Simulation summary

* ordered Zr0.5Ti0.5TaSi [Cm]: MACE-MPA-0 (machine-learned potential) lowest optical phonon at the zone centre (negative if imaginary) 76.25 cm⁻¹
* RbLaF4 [P4/mmm]: PET-MAD-S 1.6 (machine-learned potential) lowest optical phonon at the zone centre (negative if imaginary) 91.57 cm⁻¹, mean lattice thermal conductivity at 300 K 3.855 W/(m K), lattice thermal conductivity across the c axis at 300 K 4.483 W/(m K), lattice thermal conductivity along the c axis at 300 K 2.600 W/(m K), mean lattice thermal conductivity at 300 K with a single isotope of each element 3.860 W/(m K)
* ordered NaIn0.5Ga0.5S2 [I-42m]: PET-MAD-S 1.6 (machine-learned potential) lowest optical phonon at the zone centre (negative if imaginary) 72.93 cm⁻¹
* Mo2TiSe6 [C2/m], constrained to the Zr2TiSe6 lattice: rVV10 lowest optical phonon at the zone centre (negative if imaginary) -115.2 cm⁻¹
* TiWIr6 [P4/mmm]: PBEsol lowest optical phonon at the zone centre (negative if imaginary) 121.3 cm⁻¹, resistivity from phonons at 300 K (in the basal plane) 8.978 μΩ cm, resistivity from phonons at 300 K (along c) 9.197 μΩ cm, electron-phonon coupling constant λ 0.226, electrons' mean free path at 300 K 15.74 nm
* La6Pb3O2 [I4/mmm], constrained to the La6Sn3O2 lattice: r2SCAN lowest optical phonon at the zone centre (negative if imaginary) 37.07 cm⁻¹
* ordered In0.75Ga0.25P0.25As0.75 [Amm2]: PBEsol lowest optical phonon at the zone centre (negative if imaginary) 38.36 cm⁻¹
* Sr3GeO4 [Amm2]: PBEsol lowest optical phonon at the zone centre (negative if imaginary) -281.3 cm⁻¹, mean electronic relative permittivity 4.809, long-wavelength refractive index (mean over directions) 2.193
* YPt2NiB [P4/mmm]: GAM lowest optical phonon at the zone centre (negative if imaginary) 16.88 cm⁻¹
* ScAlCO [P6_3mc], -0.8% strain applied along the [1-100] axis: PBEsol lowest optical phonon at the zone centre (negative if imaginary) 121.1 cm⁻¹, mean lattice thermal conductivity at 300 K 26.35 W/(m K), lattice thermal conductivity across the c axis at 300 K 28.32 W/(m K), lattice thermal conductivity along the c axis at 300 K 22.41 W/(m K), mean lattice thermal conductivity at 300 K with a single isotope of each element 26.36 W/(m K)
* InAl3Sb3As [P3m1]: BEEF-vdW lowest optical phonon at the zone centre (negative if imaginary) 32.33 cm⁻¹
* TaW5 [Cmmm], -3.6% uniaxial strain along [001], other dimensions held: HSE06 lowest optical phonon at the zone centre (negative if imaginary) 158.1 cm⁻¹
* ScTiRuFe [F-43m]: MACE-MPA-0 (machine-learned potential) lowest optical phonon at the zone centre (negative if imaginary) 176.2 cm⁻¹
* Cu2InAlTe2Se2 [P1]: HSE06 lowest optical phonon at the zone centre (negative if imaginary) 57.44 cm⁻¹
* Os2O5 [C2/m]: HSE06 lowest optical phonon at the zone centre (negative if imaginary) 146.8 cm⁻¹
* CdMn2ZrO6 [R3]: PBEsol lowest optical phonon at the zone centre (negative if imaginary) 111.4 cm⁻¹
* MnGa [Cmcm]: r2SCAN lowest optical phonon at the zone centre (negative if imaginary) 78.86 cm⁻¹
* Pd7Tl [I4/mmm]: PET-OMAD-S (machine-learned potential) lowest optical phonon at the zone centre (negative if imaginary) 86.20 cm⁻¹
* SrOs2O6 [P-31m]: PBEsol lowest optical phonon at the zone centre (negative if imaginary) 103.9 cm⁻¹
* TiNb3B4 [Pmm2]: HSE06 lowest optical phonon at the zone centre (negative if imaginary) 165.7 cm⁻¹
* Cs2Li2OIBr [I4mm]: MACE-MPA-0 (machine-learned potential) lowest optical phonon at the zone centre (negative if imaginary) -320.1 cm⁻¹
* Re2GaC [P63/mmc]: r2SCAN lowest optical phonon at the zone centre (negative if imaginary) -42.17 cm⁻¹
* CdZn2Te3 [P3m1]: PBEsol lowest optical phonon at the zone centre (negative if imaginary) 30.28 cm⁻¹
* BeZnSi2As4 [I-42m]: PBEsol lowest optical phonon at the zone centre (negative if imaginary) 89.54 cm⁻¹, mean lattice thermal conductivity at 300 K 35.55 W/(m K), lattice thermal conductivity across the c axis at 300 K 37.35 W/(m K), lattice thermal conductivity along the c axis at 300 K 31.96 W/(m K), mean lattice thermal conductivity at 300 K with a single isotope of each element 37.28 W/(m K)